Computed values

Within DFT (r2SCAN), MgRhSi (space group Pnma) is found to have a density of states at the Fermi level of 0.37 per eV per atom.
Within DFT (r2SCAN), Mg3HfRh4 (space group R-3m) is found to have a density of states at the Fermi level of 0.39 per eV per atom.
Zr8Zn (space group I4/mmm) was studied in DFT (r2SCAN), where its density of states at the Fermi level equals 1.07 per eV per atom.
Sr3RhC4 (space group C2/m) was studied in DFT (r2SCAN), where its density of states at the Fermi level equals 0.28 per eV per atom.
MgZr4C2Bi (space group P-6m2) was studied in DFT (r2SCAN), where its density of states at the Fermi level equals 0.52 per eV per atom.
Within DFT (r2SCAN), CeNi5Si2 (space group Immm) is found to have a density of states at the Fermi level of 0.76 per eV per atom.
Within DFT (r2SCAN), TiPtZn2 (space group F-43m) is found to have a density of states at the Fermi level of 0.38 per eV per atom.
Within r2SCAN+U+rVV10, K2NaCu2Cl6 (space group C2/m) is found to have a density of states at the Fermi level of 0.45 per eV per atom.
Within DFT (r2SCAN), Pt5TlAs (space group P4/mmm) is found to have a density of states at the Fermi level of 0.17 per eV per atom.
YScP (space group I4/mmm) was studied in DFT (r2SCAN), where its density of states at the Fermi level equals 1.01 per eV per atom.
Within DFT (r2SCAN), Mg2Cu (space group Fddd) is found to have a density of states at the Fermi level of 0.28 per eV per atom.
Mg16ZrAl12 (space group R3m) was studied in DFT (r2SCAN), where its density of states at the Fermi level equals 0.36 per eV per atom.
Within DFT (r2SCAN), praseodymium dihydride (space group Fm-3m) is found to have a density of states at the Fermi level of 0.26 per eV per atom.
Within DFT (r2SCAN), Rh5Si2B (space group Pbam) is found to have a density of states at the Fermi level of 0.38 per eV per atom.
Within DFT (r2SCAN), SrMg2In3 (space group Cmcm) is found to have a density of states at the Fermi level of 0.33 per eV per atom.
Ta2NiIr (space group I4/mmm) was studied in DFT (r2SCAN), where its density of states at the Fermi level equals 0.63 per eV per atom.